Simulation summary

Crystal	Symmetry	Theory	Softest optical mode frequency at q = 0 (negative if unstable) [cm-1]	Average linear thermal expansion coefficient at 300 K [ppm/°C]	Mean Gruneisen parameter ⟨γ⟩ (300 K)	Cp(300 K) [J/(mol K)]	Entropy at 298.15 K [J/(mol K)]
BaHfN2	P4/nmm	PET-OMAD-S (machine-learned potential)	59.61	11.25	1.839	84.44	113.60